compound; symmetry; case; functional; CBM depth below vacuum [eV]
ordered MgSiAs₁.₅P₀.₅; C2; (30-1) slab, As termination above Mg₂Si₂AsP, from the bulk band edges; DFT (r2SCAN); 4.0